First-principles data

- KBa2Fe3O6 [Fmmm]: PBE+U magnetic moment 0.00 μB/formula unit